Computed values

When Pb3Zr2TiO12 in P2/c is calculated with r²SCAN+rVV10, the net magnetisation per formula unit is 0.00 μ_B.
When SrRhO3 in Imma is calculated with LDA, the net magnetisation per formula unit is 0.51 μ_B.
When Ag2Ga2SeS3 in No. 5 is calculated with r²SCAN, the net magnetisation per formula unit is 0.00 μ_B.
We ran r²SCAN on Ta7Fe4Si2C7 in No. 139 (remark: the magnetic order is undecided) and found that its net magnetisation per formula unit is 8.24 μ_B.
We ran BEEF-vdW on Pt2Ni3 in No. 71 (remark: doubtful; another spin order may be lower) and found that its net magnetisation per formula unit is 2.72 μ_B.
When ScV3O4Cl4 in No. 42 is calculated with HSE06+D3(BJ) (remark: another spin order may be lower), the net magnetisation per formula unit is 6.0 μ_B.
We ran GGA-PBE on Hf2CoNi2PtSi4 in Cm (remark: another spin order may be lower) and found that its net magnetisation per formula unit is 0.69 μ_B.
We ran GGA-PBEsol on CoLi7 in No. 225 (remark: not the ground state) and found that its net magnetisation per formula unit is 0.73 μ_B.
When CaRhIn in Pnma is calculated with GGA-PBE, the net magnetisation per formula unit is 0.00 μ_B.
When CaPb2F6 in No. 139 is calculated with r²SCAN, the net magnetisation per formula unit is 0.00 μ_B.
We ran r²SCAN on NiTiS2 in No. 115 and found that its net magnetisation per formula unit is 0.00 μ_B.
When Cu2Te2I in No. 71 is calculated with r²SCAN+rVV10, the net magnetisation per formula unit is 0.00 μ_B.
When BaLaMnRuO6 in No. 82 is calculated with mBEEF (remark: another spin order may be lower), the net magnetisation per formula unit is 6.01 μ_B.
When Gd5Tc2O12 in No. 12 is calculated with r²SCAN, the net magnetisation per formula unit is 0.00 μ_B.
We ran HISS on InCoGaF6 in No. 5 (remark: another spin order may be lower) and found that its net magnetisation per formula unit is 3.00 μ_B.
When Ba4Bi2O in No. 107 is calculated with r²SCAN+rVV10, the net magnetisation per formula unit is 0.00 μ_B.
When ErAu2In in No. 225 is calculated with GGA-PBEsol (remark: other calculations of this phase find no net moment), the net magnetisation per formula unit is 2.55 μ_B.
When Zn2WO4 in C2/c is calculated with PBE0, the net magnetisation per formula unit is 0.00 μ_B.
When Mg3NpO6 in R-3 is calculated with r²SCAN+U, the net magnetisation per formula unit is 0.00 μ_B.
We ran r²SCAN on Si2B3O7N in R32 and found that its net magnetisation per formula unit is 0.00 μ_B.
When Co2Ag2CuRh in C2/m is calculated with GGA-PBEsol (remark: another spin order may be lower), the net magnetisation per formula unit is 4.18 μ_B.
We ran r²SCAN+U on CuMg14NiO16 in No. 123 and found that its net magnetisation per formula unit is 0.00 μ_B.
We ran r²SCAN on Li3Al2Nb3O12 in R3 and found that its net magnetisation per formula unit is 0.00 μ_B.
We ran r²SCAN on AcMgSi in No. 129 and found that its net magnetisation per formula unit is 0.8 μ_B.
When Lu2NiAl in No. 225 is calculated with r²SCAN, the net magnetisation per formula unit is 0.00 μ_B.
We ran r²SCAN on GeNb2O6 in No. 9 and found that its net magnetisation per formula unit is 0.00 μ_B.
When Li2TeCl6 in P-31m is calculated with r²SCAN+D4, the net magnetisation per formula unit is 0.00 μ_B.
When La2ZnMnO6 in No. 12 is calculated with r²SCAN+U, the net magnetisation per formula unit is 0.00 μ_B.
We ran r²SCAN on V2RhC in No. 194 and found that its net magnetisation per formula unit is 0.00 μ_B.
When Sb2SiTe5 in No. 166 is calculated with r²SCAN+rVV10, the net magnetisation per formula unit is 0.00 μ_B.
When Nb3Ni2Os7 in No. 123 is calculated with r²SCAN, the net magnetisation per formula unit is 0.00 μ_B.
When AlAsO3 in No. 148 is calculated with r²SCAN+rVV10, the net magnetisation per formula unit is 0.00 μ_B.